r2SCAN run on Co7Ir3 in Amm2 finished: energy above hull = 53 meV/atom, cohesive energy = 5.39 eV/atom, states at Fermi level = 0.92 per eV per atom, unenhanced Sommerfeld coefficient = 21.7 mJ/(mol K²), density = 13.59 g/cm³, formation energy with spin-orbit coupling = 0.049 eV/atom